DFT results

When PtTeS (P3m1, No. 156) is calculated with rVV10 (remark: doubtful: the cell and its end members may not have kept one structure), the energy of mixing from PtS2 and PtTe2 in the P-3m1 structure is 42.08 meV/atom.